According to r2SCAN+rVV10, Ag$_3$Sn$_2$Ge$_3$P$_6$ (space group I$\bar{4}$3m, cubic) has a cell volume V (56 atoms) of 1155 Å³.

At the DFT-PBEsol level, Ti$_3$CoPt$_2$Si$_3$ (space group P3m1, trigonal) shows a conventional cell volume of 144.2 Å³ and a number of atoms in the cell of 9.

According to LAK, CoIn (space group Pm-3m) has a volume of the conventional unit cell of 33.21 Å³ and a number of formula units Z of 1.

At the DFT-r2SCAN level, Cu2S4TiZn (space group I-4) shows a cell volume (Z = 2) of 301.3 Å³.

According to DFT-HSE06, HfTaNbC$_3$ (space group P4mm, tetragonal) has a volume of the conventional unit cell of 137.6 Å³ and a number of atoms in the cell of 12.

At the vdW-DF3-opt1 level, WRu$_2$Ge (space group P4/mmm, tetragonal) shows a cell volume V (4 atoms) of 56.18 Å³ and a volume per atom of 14.05 Å³.

According to PET-OMat-S (machine-learned potential), Ga$_2$NAs (space group P$\bar{4}$m2, tetragonal) has a unit cell volume (Z = 1) of 68.52 Å³ and a volume per atom of 17.13 Å³.

At the MACE-MPA-0 (machine-learned potential) level, HfTa$_3$V$_4$ (space group Cmmm, orthorhombic) shows a unit cell volume of 260.3 Å³, a number of formula units Z of 2 and a volume per atom of 16.27 Å³.

According to DFT-PBEsol, HfZr$_2$TiSi$_4$O$_{16}$ (space group P$\bar{4}$m2, tetragonal) has a volume of the unit cell of 254.0 Å³ and a number of formula units Z of 1.

According to OFR2, NaAuGeSe2 (space group P2/c) has a volume of the conventional unit cell of 243.9 Å³ and a number of formula units Z of 2.

At the DFT-HSE06 level, Li$_2$BeSbH (space group R3m, rhombohedral) shows a cell volume V (hexagonal axes) of 229.0 Å³ and a number of atoms in the cell of 15.

At the DFT-r2SCAN level, Ba$_3$Ga$_2$Ge$_4$ (space group Cmcm, orthorhombic) shows a unit cell volume of 2004 Å³ and a number of formula units Z of 8.

According to MACE-MPA-0 (machine-learned potential), CuGaO4Si (space group Imma) has a conventional cell volume of 288.9 Å³ and a number of atoms in the cell of 28.

According to DFT-PBEsol, ScRhSe (space group F-43m) has a unit cell volume of 216.4 Å³ and a number of atoms in the cell of 12.

At the PET-MAD-S 1.6 (machine-learned potential) level, CaPbAl$_4$S$_8$ (space group P422, tetragonal) shows a cell volume V of 317.3 Å³ and a number of atoms in the cell of 14.

At the DFT-PBEsol level, Ga$_5$AlAs$_5$Sb (space group P3m1, trigonal) shows a volume of the unit cell (Z = 1) of 283.9 Å³.